Simulation summary

Compound & Symmetry & Method & Remark & Result \\
\hline
O$_{5}$SnW & No. 31 & MACE-MPA-0 (machine-learned potential) & - & unit cell volume 203.2 Å³; number of atoms in the cell 14 \\
CuF$_{8}$Na$_{4}$Pd & No. 2 & SevenNet-0 (machine-learned potential) & - & unit-cell volume 186.7 Å³; number of atoms in the cell 14; volume per atom 13.34 Å³ \\
RbMgSb & P4/nmm & PET-OMAD-S (machine-learned potential) & - & cell volume 198.2 Å³; number of atoms in the cell 6 \\
AlAu$_{3}$Ge$_{4}$Sr$_{2}$ & No. 115 & DFT-PBEsol & - & cell volume 207.9 Å³; number of atoms in the cell 10 \\
β-Cu2V2O7 & C2/c & DFT-HSE06 & not the ground state & cell volume (44 atoms) 596.9 Å³; volume per atom 13.57 Å³ \\
TiTaNi2AlSi3 & Pmm2 & DFT (LDA) & - & conventional cell volume (8 atoms) 103.9 Å³ \\
MgNi2-type Fe$_{2}$Hf & - & DFT-r2SCAN & - & cell volume (24 atoms) 348.5 Å³ \\
rucklidgeite (Bi$_{2}$PbTe$_{4}$) & No. 166 & r2SCAN+rVV10 & - & unit cell volume (hexagonal axes, Z = 3) 727.0 Å³; volume per atom 34.62 Å³ \\